{"compound": "monoclinic RuLa₃Ca", "space_group": "Cm, No. 8", "method": "DFT (r2SCAN)", "formation energy per atom [eV atom⁻¹]": -0.18}
{"compound": "tetragonal FeZnMg₁₄O₁₆", "space_group": "P4/mmm, No. 123", "method": "r2SCAN+U", "formation energy per atom [eV atom⁻¹]": -2.85}